First-principles data

| Crystal | Space group | Case | Theory | Remark | Result |
|---|---|---|---|---|---|
| Ni₂AgCuAl₆ | P3m1, no. 156 | shear strain of +1.5% between the [0001] and [112̄0] directions | r2SCAN meta-GGA | - | mean nearest-neighbour distance 2.410 Å; minimum first-shell coordination distance d_min of Cu 2.435 Å; maximum first-shell Cu–neighbour separation r_max 2.892 Å |
| HfFe₄Ge₂(100) surface | P4₂/mnm, no. 136 | t_film = 6.9 Å | r2SCAN meta-GGA | - | mean nearest-neighbour distance 2.469 Å; z_max − z_min of the slab's atomic positions 6.426 Å; minimum distance between any two atoms 2.374 Å |
| Au₈In₂Ge(001) surface | Immm, no. 71 | t_film = 17.7 Å | r2SCAN meta-GGA | - | mean nearest-neighbour distance 2.790 Å; z_max − z_min of the slab's atomic positions 15.96 Å; minimum distance between any two atoms 2.626 Å |
| Ge₃Si₆C(112̄0) surface | R3m, no. 160 | t_film = 5.6 Å | DFT (PBEsol) | - | mean nearest-neighbour distance 2.241 Å; z_max − z_min of the slab's atomic positions 4.723 Å; minimum distance between any two atoms 1.603 Å |
| C₆Cl₆ | P2₁/c, no. 14 | +1% (100) biaxial strain, out-of-plane dimension fixed | HSE06+D3 | - | mean nearest-neighbour distance 1.547 Å; minimum first-shell coordination distance d_min of C 1.397 Å; maximum first-shell C–neighbour separation r_max 1.397 Å |
| YSc3Ni4 | R-3m | (10-10) surface, 5.1 Å film | r2SCAN meta-GGA | - | mean nearest-neighbour distance 2.500 Å; z_max − z_min of the slab's atomic positions 4.604 Å; minimum distance between any two atoms 2.351 Å |
| Ga2S2Te | I41md | -0.5% uniaxial strain along [100] | HSE06 hybrid DFT | doubtful: the cell may not be fully relaxed | mean nearest-neighbour distance 2.349 Å; minimum first-shell coordination distance d_min of Ga 2.297 Å; maximum first-shell Ga–neighbour separation r_max 2.560 Å; mean lateral strain ε_lat 0.192 % |
| Fe₅Co₃PtNi | P4mm, no. 99 | uniaxial ε_[110] = -1.5%, ε⊥ = 0 | DFT (PBEsol) | - | mean nearest-neighbour distance 2.420 Å; minimum first-shell coordination distance d_min of Pt 2.638 Å; maximum first-shell Pt–neighbour separation r_max 2.667 Å |
| Ru3Co3Ni2Al4 | P2/m | (100) surface, 18.2 Å film | DFT (PBEsol) | - | mean nearest-neighbour distance 2.446 Å; z_max − z_min of the slab's atomic positions 16.50 Å; minimum distance between any two atoms 2.359 Å |
| Ba₃FeSb₂O₆(101̄0) surface | P3̄m1, no. 164 | t_film = 15.0 Å | r2SCAN meta-GGA | not the ground state | mean nearest-neighbour distance 2.179 Å; z_max − z_min of the slab's atomic positions 13.90 Å; minimum distance between any two atoms 1.830 Å |
| YbTaO₄(010) surface | P2/c, no. 13 | t_film = 5.3 Å | r2SCAN meta-GGA | - | mean nearest-neighbour distance 1.934 Å; z_max − z_min of the slab's atomic positions 4.508 Å; minimum distance between any two atoms 1.837 Å |
| delafossite AgAlO₂ | R3̄m, no. 166 | +2.4% (101̄0) biaxial strain, out-of-plane dimension fixed | r2SCAN meta-GGA | - | mean nearest-neighbour distance 1.984 Å; minimum first-shell coordination distance d_min of Ag 2.169 Å; maximum first-shell Ag–neighbour separation r_max 2.169 Å |